First-principles data

Q: What does r²SCAN give for Lu₂CaO₄ in Pnma?
A: The elastic compliance S11 at 0 K is 6.29 1/TPa, the elastic compliance S22 at 0 K is 3.79 1/TPa, the elastic compliance S33 at 0 K is 4.40 1/TPa, the elastic compliance S12 at 0 K is -1.28 1/TPa, the elastic compliance S13 at 0 K is -0.93 1/TPa and the elastic compliance S23 at 0 K is -0.94 1/TPa.